DFT results

[r2SCAN] CuAu3Zn8 (space group Fmmm): principal component of the electric field gradient at the copper site = 3.16 ×10²¹ V/m², EFG asymmetry parameter η at the Cu site = 0.46, Cu quadrupolar coupling constant C_Q (absolute value) = 16.8 MHz, highest-frequency Cu NQR line = 8.71 MHz
[r2SCAN+U] ZnMn3(P2O7)2 (space group P21/c): hull distance = 60 meV per atom, density = 3.87 g/cc
[HSE06 + spin-orbit coupling] CuC3N3H4Br (space group P-1), electrons: maximum power factor divided by relaxation time at 300 K = 13 ×10¹⁰ W/(m K² s), maximum power factor divided by relaxation time at 600 K = 17 ×10¹⁰ W/(m K² s), maximum power factor divided by relaxation time at 900 K = 18 ×10¹⁰ W/(m K² s)
[PBEsol] AgCu3Al3 (space group R3m), (11-20) surface, 5.5 Å film (remark: doubtful: the cells may differ in a second way, such as a distortion that only some of them made, so their differences needn't come from the stated change): WF = 4.3 eV
[r2SCAN] ZrRh4Al5 (space group P4/mmm): shear modulus of elasticity = 100 GPa, elastic modulus = 253 GPa, Poisson ratio = 0.27, density = 7.39 g/cc, bulk modulus (K) = 179 GPa, universal anisotropy factor A_U = 0.25
[evGW0@PBEsol] dry ice (carbon dioxide), 3 GPa: calculated E_g = 11.1 eV
[r2SCAN+rVV10] NpOCl (space group R-3m): atomic volume = 21 Å³ per atom
[r2SCAN] MgVNi2 (space group P4/mmm): absorptive part of the interband relative permittivity at 3 eV = 25, absorptive part of the interband relative permittivity at 5 eV = 6.0
[r2SCAN+U] olivine nickel(III) phosphate: formation enthalpy = -1.8 eV/atom
[PBEsol] Rb2KAu3As2 (space group R-3m), 2 GPa: lowest zone-centre optic mode frequency (negative when imaginary) = 42.51 cm^-1
[r2SCAN] Zr3Co (space group Pnma): formation enthalpy = -0.1 eV/atom
[r2SCAN+rVV10] CsGdS4 (space group P4/nbm): mean energy of the filled sulfur 3p states measured from the valence band edge = -3.32 eV